- Na$_{2}$AuAs (Cmcm, no. 63), p-type transport: r²SCAN+SOC (remark: The undoped crystal's own electrons and holes change the coefficient by 10 μV/K or more up to 10¹⁹ per cm³ at 600 K and up to 10¹⁹ at 900 K, and the second set's often at heavier doping and lower temperature too. Those values, of which some even have their sign reversed, hang on the gap, and on giving electrons and holes the same relaxation time. r2SCAN usually makes a gap too narrow. HSE06 gives these bands a gap of 0.69 eV) S at carrier concentration 1e+18 cm⁻³ and T = 300 K 549 uV/K, S at carrier concentration 1e+19 cm⁻³ and T = 300 K 352 uV/K, S at carrier concentration 1e+20 cm⁻³ and T = 300 K 165 uV/K, S at carrier concentration 1e+21 cm⁻³ and T = 300 K 31 uV/K
- Sn2Bi (Fmmm): r²SCAN+rVV10 D(E$_{F}$) with spin-orbit interaction 0.47 per eV per atom
- C$_{4}$O$_{6}$ (P2$_{1}$/c, no. 14), at 2 GPa: rVV10 lowest zone-center optical phonon frequency (negative if imaginary) -135.9 1/cm
- MgP$_{2}$ (P4$_{3}$2$_{1}$2, no. 96), (100) face, P termination above P and Mg, from the bulk band edges: DFT (r2SCAN) conduction band minimum below the vacuum level 3.52 eV
- MnSn$_{2}$O$_{6}$ (Pbcn, no. 60): r²SCAN+U total magnetic moment per atom 0.00 μB per atom
- Sc$_{4}$HfAl$_{2}$ (R$\bar{3}$m, no. 166): DFT (r2SCAN) maximum spin moment within an atomic sphere 0.32 μ_B
- Y2AgS (Cmcm): DFT (r2SCAN) DOS at E$_{F}$ 0.50 per eV per atom
- Co$_{3}$Ni (P$\bar{6}$m2, no. 187): DFT (PBEsol) density of electronic states g(E) within roughly 0.4 eV on either side of the Fermi level 1.008 states/eV per atom, spin polarization around the Fermi energy -57.94 %, largest local spin magnetic moment μ$_{spin}$ 1.653 μ_B
- Cd2Be2STe3 (P3m1): DFT (r2SCAN) volume per atom 26.5 Å^3/atom
- RbCdIn$_{6}$ (P4/mmm, no. 123): DFT (r2SCAN) interband ε$_{2}$ at 3 eV 12, interband ε$_{2}$ at 5 eV 2.6
- Mn3FeN4 (I-42m): DFT (r2SCAN) reflectivity (450 nm) 50 %, reflectivity (550 nm) 49 %, reflectivity (633 nm) 41 %, reflectivity (650 nm) 40 %
- Ni$_{8}$Al$_{2}$P (Immm, no. 71): PET-OMat-S (machine-learned potential) ΔH$_{f}$ -0.42 eV atom⁻¹
- Cr$_{2}$SiO$_{4}$ (Fddd, no. 70), at 600 K: r²SCAN+U phonon frequency below which 50% of the heat is carried for a grain size of 100 nm 109 1/cm, phonon frequency below which 90% of the heat is carried for a grain size of 100 nm 252 1/cm
- NbZnAl$_{2}$ (P4/mmm, no. 123): DFT (r2SCAN) interband ε$_{2}$ at 3 eV 14, interband ε$_{2}$ at 5 eV 14
- CrVSbTe$_{3}$ (Pnma, no. 62): r²SCAN+rVV10 ΔH$_{f}$ -0.34 eV atom⁻¹
- TiPt$_{4}$ (Imma, no. 74): DFT (PBEsol) volume per atom 15.2 Å^3/atom